Nb$_2$Au in I4/mcm, #140
functional: HSE06
remark: doubtful: it includes the strain energy of another functional's geometry
formation energy: 0.1 eV/atom

AuScO3 in Cmmm
functional: r2SCAN
formation energy: -2.0 eV/atom